Calculated properties

Q: What does RPBE give for the (101) surface plane of InPd14Mg (space group P4/mmm)?
A: The adsorption energy of H by RPBE is -0.47 eV, the adsorption energy of O by RPBE is 1.06 eV and the adsorption energy of H less that of O by RPBE is -1.53 eV.

Task: estimate the DFT-r2SCAN result for GaRu2MgSc4 (space group R-3m).
Answer: colour CIELAB (L*) 76, colour CIELAB (a*) -7, colour CIELAB (b*) 5 and colour CIELAB (C*) 8

Q: What does r²SCANh give for Ba24N8BrF23 (space group P1)?
A: The calculated band gap is 2.12 eV.

Q: What does DFT-r2SCAN give for Sm2Li2Ge3 (space group Cmcm)?
A: The resistivity at 300 K (a) is 51 μΩ cm, the resistivity at 300 K (b) is 140 μΩ cm and the resistivity at 300 K (c) is 55 μΩ cm.

Q: What does HISS give for MnCr5Ta6 (space group Immm)?
A: The calculated band gap is 0.00 eV.

Q: What does DFT-r2SCAN give for Rh2BaSi2 (space group P21/c)?
A: The field gradient Vzz (Ba) is -7.41 ×10²¹ V/m², the field gradient's asymmetry (Ba) is 0.80, the quadrupole coupling size (Ba) is 42.3 MHz and the highest NQR line (Ba) is 23.3 MHz.

Task: estimate the DFT-r2SCAN result for CaAu3InAl (space group C2/c).
Answer: states at the Fermi level per eV per atom of its element (Ca 3d) 0.29, states at the Fermi level per eV per atom of its element (Au 5d) 0.057, states at the Fermi level per eV per atom of its element (In 5s) 0.097, states at the Fermi level per eV per atom of its element (In 5p) 0.55 and states at the Fermi level per eV per atom of its element (Al 3p) 0.32

Q: What does DFT-r2SCAN give for Al2Sc5 (space group R-3m)?
A: The reflectance (450 nm) is 52 %, the reflectance (550 nm) is 55 %, the reflectance (633 nm) is 55 % and the reflectance (650 nm) is 53 %.